First-principles data

Within r²SCAN, Hf3 Li5 Te14 Ti4 (P-3m1, #164) (remark: the magnetic order is undecided) is found to have a magnetic moment per atom of 0.15 μ_B/atom.
Within r²SCAN, Hg4 Pd1 (Im-3m, #229) is found to have a magnetic moment per atom of 0.00 μ_B/atom.
Within r²SCAN, TlBa6In2Ta3O18 (I4/m) is found to have a magnetic moment per atom of 0.00 μ_B/atom.
Within r²SCAN, YBO3 (P21) is found to have a magnetic moment per atom of 0.00 μ_B/atom.
Within r²SCAN, Y3Sn (Pm-3m) is found to have a magnetic moment per atom of 0.62 μ_B/atom.
Within r²SCAN, Al1 Ga2 La2 (C2/m, #12) is found to have a magnetic moment per atom of 0.00 μ_B/atom.
Within r²SCAN+rVV10, Sb6 Sn1 (R-3m, #166) is found to have a magnetic moment per atom of 0.00 μ_B/atom.
Within r²SCAN+U, Hf1 K2 Np1 O6 (Fm-3m, #225) is found to have a magnetic moment per atom of 0.00 μ_B/atom.